formula; symmetry; case; method; remark; result
amorphous La0.59Hf0.41O1.077N0.419; -; -; r2SCAN+rVV10; a learned potential made the glass; "vibrational entropy at 300 K 2.96 k_B per atom; phonon zero-point energy 55.8 meV per atom"
rhombohedral Mg2Pd3Bi2; #160; -; r2SCAN meta-GGA; -; "distance to the convex hull 40 meV per atom; cohesive energy per atom 3.36 eV atom⁻¹; DOS at EF 0.37 per eV per atom; γ_bare 6.09 mJ/(mol K²); density 9.26 g cm⁻³; heat of formation with spin-orbit effects included -0.420 eV atom⁻¹"
rhombohedral Pd4GeSe8; #166; -; r2SCAN meta-GGA; -; "distance to the convex hull 88 meV per atom; cohesive energy per atom 3.38 eV atom⁻¹; DOS at EF 0.42 per eV per atom; γ_bare 12.9 mJ/(mol K²); density 6.50 g cm⁻³"
orthorhombic BaSrAuSi3; #69; -; r2SCAN meta-GGA; -; "distance to the convex hull 18 meV per atom; cohesive energy per atom 4.20 eV atom⁻¹; DOS at EF 0.16 per eV per atom; γ_bare 2.34 mJ/(mol K²); density 5.61 g cm⁻³; heat of formation with spin-orbit effects included -0.669 eV atom⁻¹"
monoclinic AgMgGaSe3; #8; -; r2SCAN+rVV10; -; "S_vib at 50 K 40.8 J/(mol K); S_vib at 100 K 94.2 J/(mol K); S_vib at 200 K 174.6 J/(mol K); S_vib at 298 K 229.2 J/(mol K); S_vib at 600 K 330.6 J/(mol K); S_vib at 1000 K 406.2 J/(mol K)"
orthorhombic Ga2AlN3; #44; -; r2SCAN meta-GGA; -; "S_vib at 50 K 2.4 J/(mol K); S_vib at 100 K 15.0 J/(mol K); S_vib at 200 K 49.2 J/(mol K); S_vib at 298 K 83.4 J/(mol K); S_vib at 600 K 166.2 J/(mol K); S_vib at 1000 K 237.6 J/(mol K)"
Ni8Cu; I4/mmm; -; r2SCAN meta-GGA; -; "distance to the convex hull 30 meV per atom; cohesive energy per atom 4.54 eV atom⁻¹; DOS at EF 1.31 per eV per atom; γ_bare 27.90 mJ/(mol K²); density 9.28 g cm⁻³"
Na2Ge(OH)6; P-3; -; a learned potential, harmonic, on a structure that the potential relaxed and DFT didn't; -; "ω_upper/ω_lower of the lowest phonon gap (MLIP, 1 if none) 1.08; MLIP zero-point energy E_ZPE 169.7 meV per atom; MLIP vibrational entropy S_vib at 298 K 202 J/(mol K)"
monoclinic Ba3Pd4In2; #12; -; r2SCAN meta-GGA; -; "distance to the convex hull 12 meV per atom; cohesive energy per atom 3.70 eV atom⁻¹; DOS at EF 0.47 per eV per atom; γ_bare 9.90 mJ/(mol K²); density 7.19 g cm⁻³"
triclinic C14H16Cu2N8S4; #2; at 1.5 GPa; PBEsol+DMFT; doubtful: the differences between the cells may be largely numerical noise or rounding; Sommerfeld constant 25.87 mJ/(mol K²)
triclinic CaVF6; #2; -; r2SCAN+U; -; "S_vib at 50 K 24.8 J/(mol K); S_vib at 100 K 67.2 J/(mol K); S_vib at 200 K 145.6 J/(mol K); S_vib at 298 K 207.2 J/(mol K); S_vib at 600 K 332.8 J/(mol K); S_vib at 1000 K 431.2 J/(mol K)"
tetragonal MgRhPt2; #123; -; r2SCAN meta-GGA; -; "distance to the convex hull 27 meV per atom; cohesive energy per atom 5.14 eV atom⁻¹; DOS at EF 0.67 per eV per atom; γ_bare 6.32 mJ/(mol K²); density 14.47 g cm⁻³; heat of formation with spin-orbit effects included -0.499 eV atom⁻¹"
NbB4; P63/mmc; -; PET-OMAD-S (machine-learned potential); -; "min. optical phonon freq. at Γ (imag. as negative) 101.6 cm-1; αV/3 (300 K) 5.761 ×10⁻⁶ K⁻¹; average Grüneisen parameter at 300 K 1.294; Cp at 300 K 77.95 J/(mol K); entropy at 298.15 K 56.95 J/(mol K)"
tetragonal MnSn2O6; #136; -; r2SCAN+U; -; "S_vib at 50 K 5.4 J/(mol K); S_vib at 100 K 28.8 J/(mol K); S_vib at 200 K 89.1 J/(mol K); S_vib at 298 K 146.7 J/(mol K); S_vib at 600 K 277.2 J/(mol K); S_vib at 1000 K 386.1 J/(mol K)"
hexagonal CrRh2; #194; +2% biaxial strain in the (11-20) plane; PBEsol+DMFT; -; Sommerfeld constant 7.701 mJ/(mol K²)
tetragonal ScGeTaN4; #76; -; a learned potential, harmonic, at constant volume, without any electrons' part, on a structure that the potential relaxed and DFT didn't; -; constant-volume heat capacity CV at 298 K (MLIP, harmonic approximation) 124.6 J/(mol K)
monoclinic K5TeO6; #12; -; r2SCAN meta-GGA; -; "distance to the convex hull 41 meV per atom; cohesive energy per atom 3.45 eV atom⁻¹; DOS at EF 0.74 per eV per atom; γ_bare 21.0 mJ/(mol K²); density 3.33 g cm⁻³; heat of formation with spin-orbit effects included -1.483 eV atom⁻¹"
HfZrNiSi3; Pm; -; PBEsol+DMFT; -; Sommerfeld constant 12.204 mJ/(mol K²)
tetragonal Ba2Ag3Au4In; #115; -; r2SCAN meta-GGA; -; "distance to the convex hull 82 meV per atom; cohesive energy per atom 3.33 eV atom⁻¹; DOS at EF 0.32 per eV per atom; γ_bare 7.5 mJ/(mol K²); density 9.87 g cm⁻³; heat of formation with spin-orbit effects included -0.443 eV atom⁻¹"
Ag5ZnAl; Cmcm; -; r2SCAN meta-GGA; -; "distance to the convex hull 66 meV per atom; cohesive energy per atom 2.77 eV atom⁻¹; DOS at EF 0.28 per eV per atom; γ_bare 4.62 mJ/(mol K²); density 8.74 g cm⁻³"
YZrTiN3; P3m1; -; r2SCAN, harmonic; -; "ratio of the frequencies just above and just below the lowest phonon gap in r2SCAN (1 for a gapless spectrum) 1.34; r2SCAN zero-point vibrational energy 63.1 meV per atom; vib. entropy (298 K, r2SCAN) 111.0 J/(mol K)"
hexagonal La2Ag6Ga3; #189; -; r2SCAN meta-GGA; -; "distance to the convex hull 79 meV per atom; cohesive energy per atom 3.36 eV atom⁻¹; DOS at EF 0.41 per eV per atom; γ_bare 10.8 mJ/(mol K²); density 7.99 g cm⁻³"
Hf5Ru6Sn; Immm; -; r2SCAN meta-GGA; -; "distance to the convex hull 4 meV per atom; cohesive energy per atom 6.87 eV atom⁻¹; DOS at EF 0.08 per eV per atom; γ_bare 2.2 mJ/(mol K²); density 13.35 g cm⁻³; heat of formation with spin-orbit effects included -0.808 eV atom⁻¹"
monoclinic RbTlSe4; #8; -; r2SCAN+rVV10; -; "distance to the convex hull 63 meV per atom; cohesive energy per atom 2.81 eV atom⁻¹; DOS at EF 0.07 per eV per atom; γ_bare 1.02 mJ/(mol K²); density 5.73 g cm⁻³; heat of formation with spin-orbit effects included -0.459 eV atom⁻¹"